Calculated properties

Cu$_{4}$SiP$_{10}$ (R3m, #160) by r2SCAN meta-GGA => interband absorption onset energy 0.86 eV, total solar absorptance of an opaque surface 59 %, luminous transmittance T$_{lum}$ for a 10 nm thin film 30 %, width of the hyperbolic frequency range 0.00 eV, mean interband ε″ (800–2500 nm) 2.9
Ga$_{3}$AsTe$_{3}$ (Cm, #8) by r²SCAN+rVV10 => interband absorption onset energy 0.99 eV, total solar absorptance of an opaque surface 65 %, luminous transmittance T$_{lum}$ for a 10 nm thin film 41 %, width of the hyperbolic frequency range 0.00 eV, mean interband ε″ (800–2500 nm) 1.1
Cs$_{2}$Yb$_{2}$SbP (P4mm, #99) by r²SCAN+rVV10 => interband absorption onset energy 0.36 eV, total solar absorptance of an opaque surface 76 %, luminous transmittance T$_{lum}$ for a 10 nm thin film 73 %, width of the hyperbolic frequency range 0.00 eV, mean interband ε″ (800–2500 nm) 4.7